Computed values

r²SCAN gives CuPt$_2$Zr (#139) a lowest optical phonon at the zone centre (negative if imaginary) of 114.4 cm⁻¹. derived from displacements and Berry phases for the dielectric response (r2SCAN+U) gives alpha-CoV2O6 (C2/m) a lowest polar vibration of 163 cm⁻¹. r²SCAN predicts that ordered Mg$_{0.25}$Cd$_{0.75}$Se (#12) has a volume of 22.4 Å³ per atom. HSE06+D3 gives BS (P-3m1) a computed least direct gap of 4.19 eV, a density of 2.67 g/cm³ and an energy above competing phases of -82 meV/atom. r2SCAN+rVV10 predicts that C$_{14}$H$_{12}$O$_3$ (#2) has a formation energy of -0.21 eV per atom. HSE06 with spin–orbit coupling gives free carriers (electrons) in LaTaON$_2$ (lanthanum tantalum oxynitride) (#69) a Seebeck coefficient at 600 K (doping 1e+18 per cm³) of -608 μV/K, a Seebeck coefficient at 600 K (doping 1e+19 per cm³) of -410 μV/K, a Seebeck coefficient at 600 K (doping 1e+20 per cm³) of -220 μV/K and a Seebeck coefficient at 600 K (doping 1e+21 per cm³) of -72 μV/K. r²SCAN predicts that Ni$_2$Ge$_3$ (#62) has an elastic constant (C44) of 52.0 GPa, an elastic constant (C55) of 105 GPa and an elastic constant (C66) of 98.9 GPa. v2-sregTM gives AgAu (#51) a density of states within about 0.2 eV of the Fermi level of 0.280 states/eV per atom and a mean Fermi velocity of 11.86 10⁵ m/s. r2SCAN+rVV10 gives ScTeSe (Cmcm) an interband ε2 (3 eV) of 7.5 and an interband ε2 (5 eV) of 7.7. r²SCAN predicts that a zirconium-on-scandium substitution in Fe$_2$ScCP (#63) (1 in 6) has a substitution energy of 0.02 eV. r2SCAN+rVV10 gives Cs2SnSe3 (C2/m) (remark: without LO-TO splitting) a highest zone-center phonon frequency of 269 cm⁻¹. r2SCAN+rVV10 with HSE06 band edges predicts that F-43m AlAs(110) on Fd-3m Co3O4(110) has a valence offset (film less substrate) of 1.43 eV and a conduction offset (film less substrate) of 0.207 eV.